Calculated properties

## K₄CdBi₂ (R3̄m)
PET-OMat-S (machine-learned potential) results
G_VRH: 5.39 GPa
aggregate Young's modulus Y (VRH): 13.65 GPa
C11: 18.51 GPa
C12: 5.21 GPa
C13: 4.41 GPa
C33: 22.29 GPa

## cubic RbH (100)/tetragonal MgF₂ (100) stack
r2SCAN+rVV10 with HSE06 band edges results
valence band offset Ev(RbH) − Ev(MgF₂): 5.87 eV
conduction band offset Ec(RbH) − Ec(MgF₂): 0.140 eV